Within GGA-PBEsol, pyrite-type PtBi2 (Pa-3, no. 205) is found to have a unit cell volume of 303.6 Å³, a number of formula units Z of 4 and a volume per atom of 25.30 Å³.